Calculated properties

r2SCAN+rVV10 gives 1T-niobium disulphide an average partial charge on niobium by Bader partitioning of 1.82 e and an average partial charge on sulfur by Bader partitioning of -0.91 e.
SCAN+rVV10 gives Sr2RuN2 (space group I4/mmm) a cell volume per atom of 19 Å3/atom.
r2SCAN+rVV10 gives orthorhombic ScAlSe3 (space group Ama2, no. 40) a cell volume per atom of 26 Å3/atom.
DFT (r2SCAN) predicts that Li2TlNpO6 (space group R3) has a hole effective mass in the ab plane of 2.1 m_0 and an effective mass of holes in the c direction of 1.5 m_0.
r2SCAN+rVV10 predicts that the tetragonal InGaSb2(100) [zincblende (110)]/cubic ScAuSn(110) interface has a W_sep of 1.94 J/m2, a minimum interfacial distance of 2.70 Å and an interface dipole potential step ΔV of -0.0800 eV.
r2SCAN+rVV10 predicts that orthorhombic SrCa2Se3 (space group Immm, no. 71) has a m*_DOS (electrons) of 1.0 m_0, an effective density of states at the conduction band edge at room temperature of 2.5e+19 cm^-3, a CB1–CB2 separation of 0.64 eV, an effective mass of holes of 0.77 m_0, a density-of-states mass md* for holes of 1.3 m_0 and an effective density of states for holes at room temperature of 3.6e+19 cm^-3.
r2SCAN shifted to the HSE06 gap gives trigonal BaSrCd2O2S2 (space group P3m1, no. 156) a photon energy hν at the 1 per micron onset of direct absorption of 3.06 eV, a computed E_onset − Eg of 0.02 eV, a photon energy hν at the 10 per micron onset of direct absorption of 3.86 eV, an absorption coefficient at 589 nm from direct transitions of 0.00 per μm and an ideal solar conversion efficiency of a 0.5 micron thick PV cell without phonon-assisted absorption of 3.9 %.
DFT (r2SCAN) gives TiIrPtZn (space group I-4m2) a worst-axis ρ0λ of 38.7 ×10⁻¹⁶ Ω m².
DFT (r2SCAN) predicts that tetragonal YPd4Ge2 (space group P42/mnm, no. 136) has an average Bader volume of Y of 15.5 Å^3, an average Bader volume of Pd of 18.0 Å^3 and an average Bader volume of Ge of 15.9 Å^3.
r2SCAN with HSE06 band edges predicts that interstitial Pt in PtS (space group P42/m) (in the growth that favours it most) (remark: further charges may be stable) has a formation energy for EF in the middle of the band gap of 2.77 eV.
DFT (r2SCAN) predicts that monoclinic BaCu3Ga2 (space group C2/m, no. 12) has a formation energy per atom of -0.2 eV per atom.
HSE06+D3(BJ) gives triclinic C2H7N3S2 (space group P-1, no. 2) (under 1 GPa) a conduction-band effective mass of 1.56 m_0.
r2SCAN+rVV10 gives orthorhombic C6H4Cl2N2NiS (space group Pmma, no. 51) a Ni-projected ⟨ωph⟩ of 188 cm-1, a C-projected ⟨ωph⟩ of 863 cm-1, a N-projected ⟨ωph⟩ of 684 cm-1, a H-projected ⟨ωph⟩ of 1652 cm-1, a S-projected ⟨ωph⟩ of 361 cm-1 and a Cl-projected ⟨ωph⟩ of 180 cm-1.
r2SCAN with HSE06 band edges predicts that a zinc monovacancy in monoclinic Sr9Cu2Zn4O14 (space group C2/m, no. 12) (4i Wyckoff site with reduced coordinates (0.39, 0, 0.8)) (remark: further charges may be stable) has a zero-phonon energy for electron capture at a centre of charge -1 of 2.73 eV, a lattice relaxation energy for electron capture by the -1 charge state of 0.83 eV, a mean phonon energy of the q → q − 1 electron-capture transition with q = -1 of 39 meV, a S (Huang–Rhys, lower bound) for e⁻ capture at q = -1 of 21.1, a classical electron capture barrier ΔEb (initial charge -1) of 1.10 eV and an emission maximum assuming radiative electron capture by a center of charge -1 of 1.90 eV.
DFT (r2SCAN) gives La4B3C4 (space group P2/m) a number of electrons in occupied 5d states per La atom of 1.8, a number of electrons in occupied 4f states per La atom of 0.2, an EF-referenced center of mass of the occupied La 4f partial DOS of -2.14 eV, a number of electrons in occupied 2p states per B atom of 2.3, a number of electrons in occupied 2p states per C atom of 3.3 and an EF-referenced center of mass of the occupied C 2p partial DOS of -2.92 eV.
r2SCAN+rVV10 with HSE06 band edges predicts that hydrogen in an interstitial position in monoclinic Cu2Al2Te3S (space group C2, no. 5) has a (+/-) CTL above the VBM of 0.56 eV and a (+/-) CTL below the CBM of 1.50 eV.
DFT-PBEsol predicts that orthorhombic HfPd (space group Cmcm, no. 63) has a cell volume per atom of 18 Å3/atom.
r2SCAN+rVV10 predicts that Li2ZnSiSe4 (space group I-42m) has a calculated density of 3.98 g/cm³, an energy above the convex hull of competing phases of 23 meV atom⁻¹ and an atomization energy per atom of 3.52 eV per atom.
hybrid DFT (HSE06) gives Cl on O's site in MgZn2O3 (space group Imm2) (site 4d at 0 0.17 0.75) a (+/0) CTL above the VBM of 3.14 eV and a (+/0) CTL below the CBM of 0.06 eV.
DFT (r2SCAN) predicts that orthorhombic Mg6Rh5In (space group Immm, no. 71) has an imaginary part of the interband dielectric function at 3 eV of 7.7 and an imaginary part of the interband dielectric function at 5 eV of 5.3.
DFT (r2SCAN) gives Mn2P2S7 (space group C2) a largest phonon frequency in the Brillouin zone of 626 cm-1, a frequency of the highest longitudinal optical (LO) mode at the Γ point of 619 cm-1, an average phonon frequency of 256 cm-1, a Debye temperature from the first moment of the phonon density of states of 491 K, a largest gap in the phonon spectrum of 52 cm-1 and a zero-point energy (ZPE) of 47.6 meV atom⁻¹.
DFT-PBEsol gives tetragonal Pb2YFe3O8 (space group P4/mmm, no. 123) (constrained to the Ba2YFe3O8 lattice) a computed energy gap of 0.0 eV.
hybrid DFT (HSE06) predicts that BaBS3 (space group P21/c) has a computed energy gap of 3.7 eV.
DFT (r2SCAN) gives monoclinic La3AgAl (space group C2/m, no. 12) an elastic constant C44 of 19.5 GPa, an elastic constant C55 of 16.0 GPa, an elastic constant C66 of 21.5 GPa, an elastic constant C15 of -6.5 GPa, an elastic constant C25 of 2.4 GPa and an elastic constant C35 of -3.1 GPa.